Simulation summary

## PdRuHf$_{2}$P$_{2}$ (#8)
DFT-PBEsol results
energy relative to the I-42d order: 9.991 meV/atom

## Ba2Co2ClF7 (P21/m)
hybrid DFT (HSE06) results
calculated least direct gap: 5.01 eV